{"compound": "AgGaSeS", "space_group": "Cc, No. 9", "method": "DFT (r2SCAN)", "remark": "signs depend on the cell's orientation", "Pockels coefficient (r11) [pm/V]": -0.30, "Pockels coefficient (r21) [pm/V]": 0.19, "Pockels coefficient (r62) [pm/V]": 0.18, "Pockels coefficient (r33) [pm/V]": -0.11}
{"compound": "LiC5H3O4N2·H2O", "space_group": "P1, No. 1", "method": "r2SCAN and r2SCAN+rVV10", "remark": "signs depend on the cell's orientation", "Pockels coefficient (r22) [pm/V]": 1.11, "Pockels coefficient (r13) [pm/V]": -1.10, "Pockels coefficient (r31) [pm/V]": 1.03, "Pockels coefficient (r33) [pm/V]": -0.62, "Pockels coefficient (r23) [pm/V]": -0.51, "Pockels coefficient (r21) [pm/V]": 0.50}
{"compound": "PtSi3P2", "space_group": "P1, No. 1", "method": "DFT (r2SCAN)", "remark": "signs depend on the cell's orientation", "Pockels coefficient (r63) [pm/V]": -0.49, "Pockels coefficient (r23) [pm/V]": -0.28, "Pockels coefficient (r32) [pm/V]": 0.25, "Pockels coefficient (r11) [pm/V]": -0.25, "Pockels coefficient (r42) [pm/V]": -0.24, "Pockels coefficient (r22) [pm/V]": 0.18}
{"compound": "TiNb(PO4)3", "space_group": "R3c, No. 161", "method": "DFT (r2SCAN)", "remark": "signs depend on the cell's orientation", "Pockels coefficient (r51) [pm/V]": 0.32, "Pockels coefficient (r13) [pm/V]": 0.30, "Pockels coefficient (r22) [pm/V]": 0.28, "Pockels coefficient (r33) [pm/V]": 0.07}